Computed values

Crystal  Space group  Method  Remark  Total magnetic moment per atom [Bohr magnetons per atom]  measured
cubic spinel MgMn2O4  Fd-3m  DFT (PBEsol)  -  1.09  MgMn2O4 (phase not stated): saturation moment per atom = 0.029 μB (4.2 K, approximate)
monoclinic AcRhSi₃ (actinium rhodium silicide)  C2/m, monoclinic  DFT (r2SCAN)  -  0.00  -
orthorhombic Tb₂CuGe₃ (terbium copper germanide)  Fmmm, orthorhombic  DFT (r2SCAN)  4f moments left out  0.00  -
cubic Zr-Co-Pt-Zn compound ZrCoPtZn  F4̄3m, cubic  DFT (r2SCAN)  -  0.00  -
tetragonal Sr-Pd-Tl compound Sr₄PdTl₃  P4/mmm, tetragonal  DFT (r2SCAN)  -  0.00  -
orthorhombic HfCuSi (hafnium copper silicide)  Pnma, orthorhombic  DFT (r2SCAN)  -  0.00  -
tetragonal Fe-Co-Al compound FeCoAl₂  I4/mmm, tetragonal  DFT (r2SCAN)  -  0.00  -
infinite-layer NiLaO₂  -  r2SCAN0  in its own antiferromagnetic order  0.00  -